First-principles data

double perovskite Sr₂NiUO₆ | r2SCAN+U | unit cell volume 272.4 Å³ | number of atoms in the cell 20 | volume per atom 13.62 Å³
monoclinic C₄H₇N₃O₆ (P2₁/c) | r2SCAN+rVV10 | conventional cell volume 760.8 Å³ | number of formula units Z 4
monoclinic InGaAl₅PAs₆ (Cm) | optB88-vdW | unit cell volume 670.5 Å³ | number of atoms in the cell 28
monoclinic Au₅Ag (C2/m) | EAM (force field) | unit cell volume (12 atoms) 202.6 Å³